First-principles data

* BNTa (space group P-3m1, no. 164): r²SCAN+D4 unit-cell volume 68.28 Å³, number of formula units Z 2
* K2MoOBr5 (space group I4mm): HSE06 volume of the conventional unit cell (Z = 2) 571.5 Å³